Calculated properties

At the DFT-HSE06 level, Ca3Sb2 (space group P-3m1) shows a unit cell volume of 170.5 Å³ and a number of atoms in the cell of 5.
At the SevenNet-0+D3(BJ) (machine-learned potential) level, LiAg4F5 (space group I4/m) shows a unit cell volume of 261.2 Å³, a number of formula units Z of 2 and a volume per atom of 13.06 Å³.
At the DFT-PBEsol level, BeCd3S4 (space group I-42m) shows a unit cell volume (16 atoms) of 343.7 Å³.
According to DFT-PBEsol, TiCuPt (space group P63/mmc) has a unit cell volume of 86.31 Å³ and a number of atoms in the cell of 6.
At the DFT-PBEsol level, Sr4Hf2Ti2O11 (space group Pm) shows a unit cell volume of 252.9 Å³ and a number of atoms in the cell of 19.
According to MS2, CaSiN2 (space group Pbca) has a unit cell volume of 769.9 Å³ and a number of atoms in the cell of 64.
According to PET-OMAD-S (machine-learned potential), MgMo2O4 (space group Fd-3m) has a unit cell volume (56 atoms) of 610.5 Å³.
At the DFT-PBEsol level, V2O5 (space group Pbam) shows a unit cell volume (14 atoms) of 194.7 Å³.
According to r²SCAN+SOC, BeZnCd4Se6 (space group Cm) has a unit cell volume of 609.6 Å³ and a number of atoms in the cell of 24.
According to rev-vdW-DF2, MgFeSn2H6 (space group Amm2) has a unit cell volume (Z = 2) of 227.0 Å³.
According to DFT-HSE06, Mg2TeO5 (space group Cmcm) has a unit cell volume of 388.4 Å³ and a number of atoms in the cell of 32.
At the DFT-PBEsol level, hexagonal diamond Sn (space group P63/mmc) shows a unit cell volume of 139.5 Å³ and a number of atoms in the cell of 4.